Calculated properties

Compound, Symmetry, Method, Result
RhInSb, F-43m, r2SCAN meta-GGA, N_4d(E_F) of Rh in states/(eV·Rh atom) 0.40; N_5s(E_F) of In in states/(eV·In atom) 0.037; N_5p(E_F) of In in states/(eV·In atom) 0.25; N_5s(E_F) of Sb in states/(eV·Sb atom) 0.038; N_5p(E_F) of Sb in states/(eV·Sb atom) 0.45
orthorhombic CeNiSn3, #65, r2SCAN meta-GGA, N_5d(E_F) of Ce in states/(eV·Ce atom) 0.52; N_4f(E_F) of Ce in states/(eV·Ce atom) 0.32; N_3d(E_F) of Ni in states/(eV·Ni atom) 0.33; N_5s(E_F) of Sn in states/(eV·Sn atom) 0.020; N_5p(E_F) of Sn in states/(eV·Sn atom) 0.16